When AlTaW6 in P4/mmm, no. 123 is calculated with MACE-MPA-0 (machine-learned potential), the lowest zone-centre optic mode frequency (negative when imaginary) is 106.2 1/cm.

When AgO2Pd in Pmmm, no. 47 ((001) in-plane biaxial strain of -1%) is calculated with HSE, the lowest zone-centre optic mode frequency (negative when imaginary) is 121.5 1/cm.

When Ga3AlAs2Sb2 in Pmm2 is calculated with LDA, the lowest zone-centre optic mode frequency (negative when imaginary) is 46.51 1/cm.

We ran r²SCAN on Co5Fe4 in I4/mmm, no. 139 (remark: doubtful: it relaxed to a cell whose proportions differ from the given one's by over 8%) and found that its lowest zone-centre optic mode frequency (negative when imaginary) is 117.2 1/cm.